Formula	Space group	Method	Formation energy [eV per atom]
cubic Y4MgPd	F-43m, No. 216	r²SCAN	-0.37